DFT results

When Y6As5S (C2/m) is calculated with r²SCAN, the unit cell volume is 578.9 Å³, the number of formula units Z is 2 and the volume per atom is 24.12 Å³.
When Ta₈CuY₄NaCs₂O₂₈ (C2) is calculated with HSE, the unit cell volume is 1284 Å³ and the number of formula units Z is 2.